First-principles data

* ilmenite-type zinc metasilicate: rigid-ion Morse (force field) conventional cell volume (hexagonal axes, Z = 6) 272.1 Å³
* Ca5Ir3O12 (P-62m): r²SCAN conventional cell volume 244.8 Å³, number of formula units Z 1, volume per atom 12.24 Å³
* orthorhombic Fe2TcO3Cl4 (Immm, no. 71): r2SCAN+U+rVV10 conventional cell volume 345.8 Å³, number of formula units Z 2
* orthorhombic Ca3GeO (Imma, no. 74): GGA-PBEsol conventional cell volume 408.0 Å³, number of formula units Z 4, volume per atom 20.40 Å³
* tetragonal RbEu2Ta3O10 (P4/mmm, no. 123): PBE+U conventional cell volume (Z = 1) 243.7 Å³, volume per atom 15.23 Å³
* rock-salt strontium selenide: LAK conventional cell volume (Z = 4) 252.8 Å³
* rhombohedral CaPbSSe (R3m, no. 160): HSE conventional cell volume (hexagonal axes, Z = 3) 317.7 Å³, volume per atom 26.47 Å³
* B2 NiMn (Pm-3m, no. 221): GGA-PBEsol conventional cell volume 23.60 Å³, number of atoms in the cell 2
* orthorhombic BAl2P3 (Imm2, no. 44): PET-OMAD-S+D3(BJ) (machine-learned potential) conventional cell volume 200.7 Å³, number of atoms in the cell 12
* Ca2TiGeO6 (I4/m): rigid-ion Morse (force field) conventional cell volume (20 atoms) 217.5 Å³
* InGaAsSb (P3m1): HSE conventional cell volume 114.6 Å³, number of formula units Z 1
* orthorhombic TaVMn (Imma, no. 74): PET-OMat-S (machine-learned potential) conventional cell volume (Z = 4) 169.9 Å³
* trigonal Co2IrSi6 (P-3m1, no. 164): PET-OMat-S (machine-learned potential) conventional cell volume 124.3 Å³, number of formula units Z 1
* tetragonal K2Ba3Hf2O5ClF5 (P4mm, no. 99): r2SCAN+rVV10 conventional cell volume (36 atoms) 618.5 Å³, volume per atom 17.18 Å³
* tetragonal FrRbK2OBr2 (I4mm, no. 107): SCAN+rVV10 conventional cell volume 477.2 Å³, number of formula units Z 2
* RbScGeCl6 (P312): LDA conventional cell volume (9 atoms) 256.7 Å³
* monoclinic BiSbTe3 (P2_1/m, no. 11): PET-OMAD-S+D3(BJ) (machine-learned potential) conventional cell volume (10 atoms) 305.8 Å³
* cubic Pt6AgSb (Fm-3m, no. 225): PET-OMat-S (machine-learned potential) conventional cell volume 524.5 Å³, number of atoms in the cell 32, volume per atom 16.39 Å³
* monoclinic TlHI2 (C2/c, no. 15): rVV10 conventional cell volume 591.3 Å³, number of formula units Z 4
* trigonal Sn4SiS4Se6 (P3m1, no. 156): PET-OMAD-S+D3(BJ) (machine-learned potential) conventional cell volume 325.6 Å³, number of formula units Z 1
* orthorhombic K2PtTe2 (Immm, no. 71): GGA-PBEsol conventional cell volume 318.1 Å³, number of formula units Z 2
* orthorhombic KTiOF3 (Ama2, no. 40): r2SCANh conventional cell volume (Z = 4) 360.5 Å³
* trigonal Ca2SF2 (P-3m1, no. 164): HSE conventional cell volume 87.13 Å³, number of formula units Z 1
* monoclinic iridium(III) bromide (C2/m, no. 12): r2SCAN+rVV10 conventional cell volume 418.7 Å³, number of formula units Z 4, volume per atom 26.17 Å³
* orthorhombic BaHg2 (Imma, no. 74): r2SCAN+rVV10 conventional cell volume 363.7 Å³, number of atoms in the cell 12
* Cd3ZnTe3Se (Cm): PET-OMat-S (machine-learned potential) conventional cell volume 525.8 Å³, number of formula units Z 2, volume per atom 32.86 Å³
* ZrPtAl (P-62m): GGA-PBEsol conventional cell volume (9 atoms) 157.1 Å³
* monoclinic AgTlTe2 (C2/m, no. 12): HSE conventional cell volume 223.7 Å³, number of formula units Z 2
* tetragonal Ca3HfTiO7 (I4mm, no. 107): MACE-MPA-0 (machine-learned potential) conventional cell volume 319.1 Å³, number of formula units Z 2
* monoclinic NaAuGa2S4 (Cm, no. 8): r2SCANh conventional cell volume (16 atoms) 369.1 Å³, volume per atom 23.07 Å³
* type-I clathrate Ba4Au3Ge20: vdW-DF3-opt2 conventional cell volume (Z = 2) 1288 Å³
* tetragonal Al2SSe2 (I4_1md, no. 109): GGA-PBEsol conventional cell volume 536.8 Å³, number of atoms in the cell 20